According to PET-OMat-S (machine-learned potential), Sc$_4$AgGa$_2$In (R$\bar{3}$m, No. 166) has an energy of formation of -0.47 eV per atom.
According to r²SCAN+rVV10, LiSi3As3 (Pnma) has an energy of formation of -0.24 eV per atom.
At the r2SCAN level, germanium (Ge) (I$\bar{4}$2d, No. 122) shows an energy of formation of 0.45 eV per atom.
According to vdW-DF-cx, W$_2$IrRh (I4/mmm, No. 139) has an energy of formation of -0.24 eV per atom.
According to r²SCAN-L, Na3SbS4 (I-43m) has an energy of formation of -0.93 eV per atom.
At the r²SCAN+rVV10 level, VS$_4$At (P$\bar{1}$, No. 2) shows an energy of formation of -0.53 eV per atom.
According to r²SCAN+U+rVV10, TlGd$_2$CuO$_4$ (P2$_1$/m, No. 11) has an energy of formation of -2.56 eV per atom.
At the r2SCAN level, LaCoSi$_2$ (R$\bar{3}$m, No. 166) shows an energy of formation of -0.70 eV per atom.
At the LDA level, SrAuBi (F$\bar{4}$3m, No. 216) (remark: doubtful: it includes the strain energy of another functional's geometry) shows an energy of formation of -0.74 eV per atom.
According to MACE-MPA-0 (machine-learned potential), MnFeCo$_2$Ge$_2$ (Pmc2$_1$, No. 26) (remark: doubtful: it relaxed to a cell whose proportions differ from the given one's by over 8%) has an energy of formation of -0.18 eV per atom.
At the LDA level, Ni$_3$GeSe$_2$ (P6$_3$/mmc, No. 194) (remark: doubtful: it includes the strain energy of another functional's geometry) shows an energy of formation of -0.19 eV per atom.
At the LAK level, Nb5TaIr2 (P-4m2) (remark: doubtful: it includes the strain energy of another functional's geometry) shows an energy of formation of -0.55 eV per atom.
According to r2SCAN, AgAu$_4$ (Immm, No. 71) has an energy of formation of -0.04 eV per atom.
According to r2SCAN, PaNi (I2$_1$3, No. 199) has an energy of formation of -0.36 eV per atom.
According to r2SCAN, a random alloy of Co1.5Cr0.5B (I4/mcm) has an energy of formation of -0.16 eV per atom.
At the r2SCAN level, AgHg$_2$InSe$_4$ (Cm, No. 8) shows an energy of formation of -0.38 eV per atom.
According to r2SCAN, Li$_7$N$_2$H (R$\bar{3}$m, No. 166) has an energy of formation of -0.42 eV per atom.
At the r2SCAN level, Y12SnSi4S28 (P1) shows an energy of formation of -1.84 eV per atom.
According to r2SCAN, Fe$_8$Zn (I4/mmm, No. 139) has an energy of formation of 0.01 eV per atom.
According to SG4, Ge5S2Se2Te (R3m) (remark: doubtful: it includes the strain energy of another functional's geometry) has an energy of formation of -0.21 eV per atom.
At the HSE06 level, AlGeO3 (P-31m) shows an energy of formation of -2.35 eV per atom.
According to r2SCAN, Ba$_2$Ga$_7$Si (P$\bar{4}$m2, No. 115) has an energy of formation of -0.45 eV per atom.
At the r2SCAN level, BaSCl (C2/m, No. 12) shows an energy of formation of -2.21 eV per atom.
According to HSE06, HfPt$_6$Ga (P4/mmm, No. 123) (remark: doubtful: it includes the strain energy of another functional's geometry) has an energy of formation of -0.94 eV per atom.
According to BLYP, Pb$_3$Bi(PO$_4$)$_3$ (Cc, No. 9) has an energy of formation of -1.93 eV per atom.
At the r2SCAN level, ordered YMg$_{0.5}$Zn$_{3.5}$ (P$\bar{4}$m2, No. 115) shows an energy of formation of -0.33 eV per atom.
According to r2SCAN, carbon dioxide (CO$_2$) (C2/m, No. 12) has an energy of formation of -0.82 eV per atom.
At the SevenNet-0 (machine-learned potential) level, InTiPt6 (P4/mmm) shows an energy of formation of -0.65 eV per atom.
According to r2SCAN, Y$_2$MgIr$_4$Sn$_3$ (P$\bar{4}$m2, No. 115) has an energy of formation of -0.58 eV per atom.
According to r2SCAN, TaNi9Ga2 (P4/mmm) has an energy of formation of -0.32 eV per atom.
At the r²SCAN+rVV10 level, MgScTiCSn (Pmmm, No. 47) shows an energy of formation of -0.58 eV per atom.
According to N12, CaScPb$_6$ (P4/mmm, No. 123) has an energy of formation of -0.20 eV per atom.